Simulation summary

BaAg2SiSeS3 (P1) | r²SCAN | n for E ∥ (θ = 85° from z, φ = −137° from x) 2.315 | n for E ∥ (θ = 50° from z, φ = 129° from x) 2.428 | n for E ∥ (θ = 41° from z, φ = −40° from x) 2.486
Na3POS3 (Cmc21) | r²SCAN | n<sub>a</sub> 1.874 | refractive index for light polarized along the b axis 1.858 | refractive index for polarisation parallel to the c-axis 1.710
KLaGeS4 (P21) | r2SCAN and r2SCAN+rVV10 | n for E ∥ (θ = 3° from z, φ = 0° from x) 1.960 | refractive index for light polarized along the b axis 2.192 | n for E ∥ (θ = 87° from z, φ = 180° from x) 2.232
Zn3TeSe2 (Cc) | r2SCAN and r2SCAN+rVV10 | n for E ∥ (θ = 52° from z, φ = 0° from x) 2.632 | refractive index for light polarized along the b axis 2.633 | n for E ∥ (θ = 38° from z, φ = 180° from x) 2.638
Ga<sub>2</sub>Te<sub>5</sub> (digallium pentatelluride) (Cc, no. 9) | r2SCAN and r2SCAN+rVV10 | refractive index for light polarized along the b axis 3.160 | refractive index for polarisation parallel to the c-axis 3.374 | n<sub>a</sub> 4.210
CuPt-ordered GaAlAs2 (R3m) | r²SCAN | refractive index n<sub>⊥</sub> for polarisation normal to c 3.137 | refractive index for polarisation parallel to the c-axis 3.114
Cs4Au6S5 (P31m) | r2SCAN and r2SCAN+rVV10 | refractive index n<sub>⊥</sub> for polarisation normal to c 2.172 | refractive index for polarisation parallel to the c-axis 1.936
IrSi<sub>3</sub>P<sub>2</sub> (P1, no. 1) | r²SCAN | n for E ∥ (θ = 68° from z, φ = −160° from x) 3.774 | n for E ∥ (θ = 74° from z, φ = 103° from x) 3.910 | n for E ∥ (θ = 28° from z, φ = −20° from x) 4.039
LiY(BH<sub>4</sub>)<sub>4</sub> (lithium yttrium borohydride) (P-42m, no. 111) | r2SCAN and r2SCAN+rVV10 | refractive index n<sub>⊥</sub> for polarisation normal to c 1.612 | refractive index for polarisation parallel to the c-axis 1.539
CdS (cadmium sulfide) (R3m, no. 160) | r²SCAN | refractive index n<sub>⊥</sub> for polarisation normal to c 2.330 | refractive index for polarisation parallel to the c-axis 2.337 [observed: CdS (hexagonal, P63mc): refractive index = 2.334 (single crystal, at 1000 nm, in the basal plane, 298 K), refractive index = 2.529 (at 589 nm, along c, 298 K)]